{"compound": "GaSe", "space_group": "C2/m", "method": "r²SCAN+rVV10", "ρ_calc [g/cm^3]": 4.94, "atomization energy per atom [eV atom⁻¹]": 3.47, "experiment": "GaSe (phase not stated): density 5.03 g/cm³ (298 K)"}